crystal & space group & theory & result \\
\hline
Ca(OH)I & C2/m & r²SCAN+rVV10 & elastic stiffness constant C$_{46}$ 2.5 GPa \\
La$_4$Te$_3$ (lanthanum telluride) & I$\bar{4}$3d & r²SCAN+rVV10 & elastic stiffness constant C$_{11}$ 136 GPa; elastic stiffness constant C$_{12}$ 26.6 GPa; elastic stiffness constant C$_{44}$ 24.6 GPa \\
Zr2InAl2 & P4/mbm & r2SCAN & elastic stiffness constant C$_{11}$ 177 GPa; elastic stiffness constant C$_{12}$ 67.7 GPa; elastic stiffness constant C$_{13}$ 79.5 GPa; elastic stiffness constant C$_{33}$ 146 GPa; elastic stiffness constant C$_{44}$ 101 GPa; elastic stiffness constant C$_{66}$ 73.2 GPa \\
intermetallic Sc$_4$CoRh$_2$Ga & R$\bar{3}$m & r2SCAN & elastic stiffness constant C$_{11}$ 192 GPa; elastic stiffness constant C$_{12}$ 85.5 GPa; elastic stiffness constant C$_{13}$ 77.9 GPa; elastic stiffness constant C$_{33}$ 193 GPa; elastic stiffness constant C$_{44}$ 57.8 GPa; elastic stiffness constant C$_{14}$ -4.4 GPa \\
CaPdP (calcium palladium phosphide) & P$\bar{6}$m2 & r2SCAN & elastic stiffness constant C$_{11}$ 180 GPa; elastic stiffness constant C$_{12}$ 102 GPa; elastic stiffness constant C$_{13}$ 48.4 GPa; elastic stiffness constant C$_{33}$ 95.1 GPa; elastic stiffness constant C$_{44}$ 32.8 GPa \\
Mn2GeSe4 & I-42m & r²SCAN+rVV10 & elastic stiffness constant C$_{11}$ 44.1 GPa; elastic stiffness constant C$_{12}$ 18.3 GPa; elastic stiffness constant C$_{13}$ 34.0 GPa; elastic stiffness constant C$_{33}$ 53.1 GPa; elastic stiffness constant C$_{44}$ 23.6 GPa; elastic stiffness constant C$_{66}$ 13.5 GPa \\
Li2UBr6 & C2/m & r²SCAN+U & elastic stiffness constant C$_{46}$ -0.4 GPa \\
CaAuF6 & P-1 & r2SCAN & elastic stiffness constant C$_{24}$ 0.3 GPa; elastic stiffness constant C$_{25}$ 1.9 GPa; elastic stiffness constant C$_{26}$ 6.1 GPa; elastic stiffness constant C$_{34}$ 20.1 GPa; elastic stiffness constant C$_{35}$ -3.7 GPa; elastic stiffness constant C$_{36}$ 2.3 GPa \\